Computed values

LiI (Fm-3m), +2% uniaxial strain along [001], other dimensions held by PBE0 => theoretical minimum direct band gap 6.004 eV [observed: unstrained LiI (Fm-3m): band gap = 5.9 eV]
C2HfSi (#160), under biaxial strain of +2.4% in the (0001) plane by PBE => theoretical minimum direct band gap 1.377 eV